DFT results

InB6As3Sb4 [R3m]
functional: r²SCAN
conventional cell volume (hexagonal axes): 778.9 Å³
number of formula units Z: 3

CuAu-I-type Ga2SbAs
functional: optB88-vdW
conventional cell volume: 109.2 Å³
number of formula units Z: 1
volume per atom: 27.30 Å³

Ni2AgAl3 [P3m1]
functional: r²SCAN
conventional cell volume: 82.74 Å³
number of formula units Z: 1

Li2PbGeS4 [I-42m]
functional: r²SCAN
conventional cell volume (Z = 2): 334.1 Å³
volume per atom: 20.88 Å³

half-Heusler NbRuSb [F-43m]
functional: PBE
conventional cell volume: 235.9 Å³
number of atoms in the cell: 12

ordered PbHf0.25Ti0.75O3 [I4mm]
functional: HSE06
conventional cell volume: 544.4 Å³
number of atoms in the cell: 40

La6Ga2NO [Fm-3m]
functional: PET-OMAD-S (machine-learned potential)
conventional cell volume: 1003 Å³
number of atoms in the cell: 40

TiWIrAl [F-43m]
functional: optB88-vdW
conventional cell volume: 239.6 Å³
number of atoms in the cell: 16